Computed values

r²SCAN run on YCuS2 (P-42_1m, No. 113) finished: m_e* = 0.47 m_0
r²SCAN+rVV10 run on C6H18Cl4MnN2 (P2_1/c, No. 14) finished: net spin moment = 0.00 μ_B/atom
r²SCAN+D3(BJ) run on LaYCu2O4 (P-3m1, No. 164) finished: cell volume per atom = 16.6 Å³/atom
r²SCAN run on Pd8CuIn2 (C2/m) finished: L* = 81, colour parameter a* = 1, CIE b* = 4, colour coordinate C* (CIELAB) = 4